| formula | symmetry | system | functional | Seebeck coefficient with 10¹⁹ holes per cm³ at 600 K by AMSET [μV/K] | peak power factor with holes at 600 K by AMSET [μW/(cm K²)] | peak power factor with holes at 600 K by AMSET along the best axis [μW/(cm K²)] | ratio of the best axis's peak power factor with holes at 600 K by AMSET to the worst axis's at that doping | peak figure of merit with holes at 600 K for an assumed lattice |
|---|---|---|---|---|---|---|---|---|
| zinc-blende InP | F-43m | temperature: 600, bands: hse06, carriers: holes, doping: 19 | AMSET without the carriers' screening of phonons (r2SCAN's bands fitted to HSE06's, without spin-orbit coupling) | 439 | 43.8 | 43.8 | 1.0 | 1.24 |